Simulation summary

According to HSE06 + SOC, the Al₀.₃₁₂₅Ga₀.₆₈₇₅P₀.₈₁₂₅Sb₀.₁₈₇₅/AlP₀.₅As₀.₅ interface, pseudomorphic on GaP(001) has a CBO (second layer − the first layer) of -0.309 eV, a VBO (first layer − the second layer) of 0.705 eV, a calculated band gap of the first layer of 1.46 eV and a calculated band gap of the second layer of 1.85 eV.